According to r²SCAN, AuGaSi in C2/m, no. 12 has a mean Bader charge (Au) of -1.04 e, a mean Bader charge (Ga) of 0.53 e and a mean Bader charge (Si) of 0.51 e.
At the r2SCAN+rVV10 level, C5H10BrN3O in P-1 shows a mean Bader charge (C) of 0.43 e, a mean Bader charge (H) of 0.38 e, a mean Bader charge (O) of -1.22 e, a mean Bader charge (N) of -1.32 e and a mean Bader charge (Br) of -0.73 e.